formula; space group; case; functional; volume change per Cu solute atom [Å^3]; ΔH_sol(saturation) − ΔH_sol(elemental reference) [eV]
Ti₂CN; R3̄m; isolated Cu solute atom; DFT (r2SCAN); 9.7; 0.00